First-principles data

With HSE06, we obtain for magnesium substituting for scandium (MgSc) in Sc$_{2}$TeSe$_{2}$ in Immm an acceptor level (−/0) above E$_{v}$ of 0.00 eV and an acceptor level (−/0) below E$_{c}$ of 1.34 eV.